With SevenNet-0 (machine-learned potential), we obtain for hexagonal Ag<sub>3</sub>V (P6<sub>3</sub>/mmc, #194) a unit cell volume (8 atoms) of 137.3 Å³. Calculations on cubic O<sub>3</sub>SrV with PBE yield a unit cell volume (5 atoms) of 57.47 Å³ and a volume per atom of 11.49 Å³. Calculations on orthorhombic Au<sub>2</sub>Ge<sub>2</sub>Sr (Fmmm, #69) with PET-MAD-S 1.6 (machine-learned potential) yield a unit cell volume (Z = 4) of 428.4 Å³ and a volume per atom of 21.42 Å³. With r2SCAN, we obtain for BaLaZr3Ru2SnSe (P4/nmm) a unit cell volume (18 atoms) of 461.0 Å³. With r2SCAN+U+rVV10, we obtain for monoclinic Ca<sub>2</sub>Cl<sub>8</sub>MnSr (P2/m, #10) a unit cell volume (12 atoms) of 323.8 Å³. Calculations on Cu2GaAlS4 (Fmm2) with HSE06 yield a unit cell volume of 598.5 Å³, a number of formula units Z of 4 and a volume per atom of 18.70 Å³. Calculations on orthorhombic LuPrSe<sub>3</sub> (Cmcm, #63) with HSEsol yield a unit cell volume (20 atoms) of 511.8 Å³ and a volume per atom of 25.59 Å³. Calculations on monoclinic AsBa<sub>4</sub>Bi<sub>3</sub>Cd<sub>2</sub> (Cm, #8) with PBEsol yield a unit cell volume of 734.0 Å³ and a number of formula units Z of 2.